DFT-r2SCAN gives AlScAg$_{2}$O$_{4}$ (space group P-3m1, #164) (calculated at 600 K) an a-axis κ$_{ph}$ within one 100 nm crystallite of 7.2 W/(m K), a lattice contribution to the thermal conductivity along b within one grain of size 100 nm of 7.2 W/(m K) and an intragrain lattice thermal conductivity along c for a grain size of 100 nm of 6.2 W/(m K).
DFT-r2SCAN predicts that CdSeO4·H2O (space group P21/c) (at 300 K) has a percentage ratio of third-order to harmonic forces under classical thermal sampling of 18.
r²SCAN+U gives CrF$_{3}$ (chromium trifluoride) (space group R-3c, #167) a conduction-band density-of-states effective mass of 11 m0, an effective density of states in the conduction band at 300 K of 8.8e+20 per cm³, an energy separation to the next conduction band of the same spin of 0.00 eV, an effective mass (holes) of 14 m0, a m*$_{DOS}$,h of 29 m0 and a N$_{v}$ at 300 K of 3.9e+21 per cm³.
DFT-PBEsol gives Mg$_{2}$Ba$_{2}$SeS$_{3}$ (space group Pmm2, #25) (-1% [001] uniaxial strain) a lowest zone-centre optic mode frequency (negative when imaginary) of 48.52 cm⁻¹, an ε$_{∞}$ (isotropic average) of 5.394 and a directionally averaged long-wavelength refractive index of 2.322.
rMS-RPBEl predicts that the (110) surface of RhCo2Ni (space group P4mm) (7.2 Å film) has a magnetic moment per atom of 1.42 μ_B/atom.
DFT-PBEsol gives TiHf$_{2}$ScN$_{4}$ (space group Cmmm, #65) a K$_{0}$ of 270 GPa.
r²SCAN+SOC gives Ir$_{9}$CoMn$_{2}$ (space group P4/mmm, #123) a manganese orbital moment m$_{orb}$ for S ∥ c of 0.072 Bohr magnetons and a μ$_{orb}$ of Mn (spins ∥ [110]) of 0.074 Bohr magnetons.
r²SCAN shifted to the HSE06 gap predicts that Th$_{2}$N$_{3}$H (space group P3m1, #156) has a refractive index n (λ → ∞) of 2.61, an optical dielectric constant of 6.80, a refractive index at a wavelength of 589 nm of 2.75, a Δn (long-wavelength limit) of 0.018, a double refraction for 589 nm light of 0.022 and a direct optical absorption onset E$_{onset}$ at 1 μm⁻¹ of 3.26 eV.
DFT-HSE06 predicts that Ga4V2O9 (space group P-3c1) has an optical dielectric constant of 4.30, a refractive index of 2.07, a birefringence magnitude of 0.071, an optical reflectivity at photon energies below E$_{g}$ of 0.122 and an electronic polarizability α$_{e}$ of 18.5 Å³ per formula unit.
r²SCAN+rVV10 gives TlNdTe2 (space group R-3m) (at 300 K) an a-axis κ$_{ph}$ within one 100 nm crystallite of 1.1 W/(m K), a lattice contribution to the thermal conductivity along b within one grain of size 100 nm of 1.1 W/(m K) and an intragrain lattice thermal conductivity along c for a grain size of 100 nm of 0.75 W/(m K).
r²SCAN+SOC gives holes in K3BaCu7S6 (space group C2/m) (remark: The undoped crystal's own electrons and holes change the coefficient by 10 μV/K or more up to 10¹⁸ per cm³ at 300 K, up to 10¹⁹ at 600 K and up to 10²⁰ at 900 K, and the second set's often at heavier doping and lower temperature too. Those values, of which some even have their sign reversed, hang on the gap, and on giving electrons and holes the same relaxation time. r2SCAN usually makes a gap too narrow. HSE06 gives these bands a gap of 1.12 eV) a thermoelectric power at 900 K and a carrier density of 1e+18 cm⁻³ of -102 μV/K, a thermoelectric power at 900 K and a carrier density of 1e+19 cm⁻³ of -58 μV/K, a thermoelectric power at 900 K and a carrier density of 1e+20 cm⁻³ of 210 μV/K and a thermoelectric power at 900 K and a carrier density of 1e+21 cm⁻³ of 121 μV/K.
r²SCAN+SOC gives MnRbIO$_{6}$ (space group P312, #149) a magnetocrystalline anisotropy K of 0.086 MJ/m³ and an anisotropy energy E$_{ani}$ of 0.076 meV per magnetic atom.
DFT-HSE06 gives a (10-11)-oriented surface of Ag$_{2}$Sc$_{2}$C (space group R-3m, #166) (11.2-Å-thick slab) (remark: doubtful: it includes the strain energy of another functional's geometry) a specific surface energy of 1.11 J/m^2.
r²SCAN+U shifted to the HSE06 gap gives Mo$_{2}$CeCsO$_{8}$ (space group P-3m1, #164) a refractive index n (λ → ∞) of 1.72, an optical dielectric constant of 2.97, a refractive index at a wavelength of 589 nm of 1.75, a Δn (long-wavelength limit) of 0.037, a double refraction for 589 nm light of 0.039 and a V-number of 35.
DFT-r2SCAN predicts that Fe$_{9}$ZrHf$_{2}$ (space group R-3m, #166) has a 11 component of the elastic stiffness tensor in Voigt notation of 291 GPa, a 12 component of the elastic stiffness tensor in Voigt notation of 96.3 GPa, a 13 component of the elastic stiffness tensor in Voigt notation of 90.0 GPa, a 33 component of the elastic stiffness tensor in Voigt notation of 304 GPa, a 44 component of the elastic stiffness tensor in Voigt notation of 82.9 GPa and a 14 component of the elastic stiffness tensor in Voigt notation of 10.0 GPa.
GFN1-xTB (tight binding) predicts that Si$_{2}$GeSn (space group Pmm2, #25) (+1.5% equibiaxial strain in (001)) has an energy difference ΔE with respect to the unstrained lattice of 2.915 meV/atom and a direction-averaged in-plane stress σ$_{ip}$ (positive for tension) of 1.264 GPa.
DFT-r2SCAN gives Pt$_{6}$ZrHf (space group P6$_{3}$/mmc, #194) a ħω_p (intraband, unscreened) of 2.13 eV, a lowest unscreened intraband plasma energy over electric-field directions of 1.96 eV, an energy of the lowest-lying plasmon of 13.23 eV, a solar absorptance α$_{s}$ (opaque) of 45 %, a visible light transmittance of a 10 nm film of 14 % and a hyperbolic window width of 0.00 eV.
r²SCAN+SOC predicts that electrons in the conduction band of GaZn$_{2}$AsO$_{6}$ (space group C2/c, #15) has a thermoelectric power at 600 K and a carrier density of 1e+18 cm⁻³ of -414 μV/K, a thermoelectric power at 600 K and a carrier density of 1e+19 cm⁻³ of -223 μV/K and a thermoelectric power at 600 K and a carrier density of 1e+20 cm⁻³ of -76 μV/K.
r²SCAN+SOC predicts that Au$_{3}$Y$_{3}$Sb$_{4}$ (space group I-43d, #220) (remark: The undoped crystal's own electrons and holes change the coefficient by 10 μV/K or more up to 10¹⁸ per cm³ at 600 K and up to 10¹⁹ at 900 K, and the second set's often at heavier doping and lower temperature too. Those values, of which some even have their sign reversed, hang on the gap, and on giving electrons and holes the same relaxation time. r2SCAN usually makes a gap too narrow. HSE06 gives these bands a gap of 0.86 eV) has an intrinsic Seebeck coefficient at 600 K with DOS scattering of -579 μV/K and an intrinsic Seebeck coefficient at 900 K with DOS scattering of -392 μV/K.
AMSET without the carriers' screening of phonons (r²SCAN's bands fitted to HSE06's, with spin-orbit coupling) gives chalcopyrite zinc silicon phosphide a Fröhlich scattering fraction for holes in the impurity-free crystal at 600 K of 88 %, a best-to-worst-axis S²σ ratio at 600 K from AMSET, at the hole concentration that maximises the best-axis S²σ of 1.0, a doping-optimised p-type AMSET power factor along the most favourable axis at 600 K of 49.2 μW/(cm K²), an AMSET electrical conductivity at 600 K for a hole concentration of 10¹⁹ cm⁻³ of 76 S/cm and an AMSET-calculated mobility at 600 K for a hole concentration of 10¹⁹ cm⁻³ of 47 cm²/Vs.
r²SCAN+rVV10 predicts that Ba2AuNpS5 (space group Cmc21) has a computed band gap including spin-orbit coupling of 0.00 eV.
r²SCAN+rVV10 with HSE06 band edges gives Ga vacancy in MgGa2SnAs4 (space group I-42m) (remark: further charges may be stable) a 0–0 transition energy for hole capture starting from charge state -1 of 0.80 eV, a reorganization energy for hole capture by the q = -1 defect of 0.26 eV, a mean phonon energy E$_{ph}$ for capture of a hole by the -1 charge state of 18 meV, a lower limit on the Huang–Rhys factor for hole capture by a center of charge -1 of 14.9, a classical barrier ΔE$_{b}$ for non-radiative hole capture in the -1 charge state of 0.28 eV and an emission maximum assuming radiative hole capture by a center of charge -1 of 0.54 eV.
DFT-r2SCAN predicts that Mo$_{2}$MgCaO$_{8}$ (space group I-4m2, #119) has a magnitude of the Mg quadrupole coupling constant of 7.03 MHz and a highest NQR transition frequency for Mg of 2.11 MHz.
MACE-MPA-0 (machine-learned potential) predicts that NiCaSiGe$_{2}$ (space group I4mm, #107) has a lowest zone-centre optic mode frequency (negative when imaginary) of 111.9 cm⁻¹.